- triclinic AuSe6Cl2 [P-1]: r²SCAN+rVV10 ΔE_hull 46 meV atom⁻¹, cohesive energy 2.66 eV/atom, volumetric mass density 5.20 g/cc, heat of formation with spin-orbit effects included -0.142 eV/atom
- HgCd2S3 [Cc], Ag on Cd's site: the study of a defect (r²SCAN+rVV10, along one configuration coordinate) full width at half maximum of the defect emission at 300 K 0.23 eV
- orthorhombic Sn3Co2Mn [Cmmm]: r2SCAN meta-GGA elastic tensor component C11 184 GPa, elastic tensor component C12 68.7 GPa, elastic tensor component C13 46.6 GPa, elastic tensor component C22 192 GPa, elastic tensor component C23 43.4 GPa, elastic tensor component C33 195 GPa
- hexagonal Ba4OBr6 [P63mc], for T = 300 K: r²SCAN+rVV10 lattice thermal conductivity (κ_l) along [100] 0.74 W/(m·K), b-axis lattice thermal conductivity 0.74 W/(m·K), LTC along the c-axis 0.70 W/(m·K)